DFT results

Compound; Method; Remark; DC dielectric constant
amorphous Ge30In6Se64; r2SCAN; a learned potential made the glass; 10.118
amorphous 53HfO2-47TiO2 (mol%); r2SCAN; a learned potential made the glass; 23.2
a-Si0.92B0.08O1.761N0.133; r2SCAN; a learned potential made the glass; 3.845
amorphous Ta56Ti36Nb8 oxide; r2SCAN; a learned potential made the glass; 22.570
amorphous 73.4TiO2-26.6Nb2O5 (mol%); r2SCAN; a learned potential made the glass; 26.207
amorphous Zr50Ti36La14 oxide; r2SCAN; a learned potential made the glass; 25.0
amorphous Si53Al47 oxynitride with 7% N; r2SCAN; a learned potential made the glass; 5.97
amorphous Al75Hf25 oxynitride with 12% N; r2SCAN; a learned potential made the glass; 11.019
amorphous Al69Sc31 oxide; r2SCAN; a learned potential made the glass; 11.049